PBEsol+DMFT predicts that TaTi2Se6 (C2/m) has an electronic specific-heat coefficient γ of 10.179 mJ/(mol K²).
PBEsol+DMFT gives 2H-NbTe2 an electronic specific-heat coefficient γ of 7.686 mJ/(mol K²). Experiment gives NbTe2 (C2/m) a Sommerfeld coefficient of 3 mJ/(mol K²).
PBEsol+DMFT predicts that TaRuCoGa (F-43m) has an electronic specific-heat coefficient γ of 17.508 mJ/(mol K²).
PBEsol+DMFT gives Al5PtCo2 (I4/mmm) an electronic specific-heat coefficient γ of 12.040 mJ/(mol K²).
PBEsol+DMFT predicts that TiMoSe4 (P-6m2) has an electronic specific-heat coefficient γ of 2.484 mJ/(mol K²).
PBEsol+DMFT gives NiP (Pnma) (on the lattice of RuP) an electronic specific-heat coefficient γ of 3.216 mJ/(mol K²).
PBEsol+DMFT gives VGe2 (P6222) (same cell size and shape as TiGe2) an electronic specific-heat coefficient γ of 9.783 mJ/(mol K²).
PBEsol+DMFT predicts that Nb2AsP (R3m) (same cell size and shape as Hf2AsP) has an electronic specific-heat coefficient γ of 9.676 mJ/(mol K²).
PBEsol+DMFT gives VTiMoS6 (P3m1) (same cell size and shape as WTiMoS6) an electronic specific-heat coefficient γ of 12.600 mJ/(mol K²).
PBEsol+DMFT predicts that Co3Pt2Ni3 (Pmmm) has an electronic specific-heat coefficient γ of 190.00 mJ/(mol K²).
PBEsol+DMFT gives Ta2MoSe4Te2 (P3m1) an electronic specific-heat coefficient γ of 14.922 mJ/(mol K²).
PBEsol+DMFT predicts that Ta2Co (I4/mcm) has an electronic specific-heat coefficient γ of 5.865 mJ/(mol K²).
PBEsol+DMFT predicts that TiCoNi2 (P4/mmm) (-2% biaxial strain in the (001) plane) has an electronic specific-heat coefficient γ of 20.644 mJ/(mol K²).
PBEsol+DMFT gives Hf3Mn2Pd (P4/mmm) ((110) in-plane biaxial strain of +1%) an electronic specific-heat coefficient γ of 12.018 mJ/(mol K²).
PBEsol+DMFT predicts that ZrVMo2N4 (P2/m) (P2/m-ordered, unlike-pair fraction 67%) has an electronic specific-heat coefficient γ of 10.992 mJ/(mol K²).
PBEsol+DMFT predicts that V3B4(010) (Immm) (4.5 Å thick film) has an electronic specific-heat coefficient γ of 19.845 mJ/(mol K²).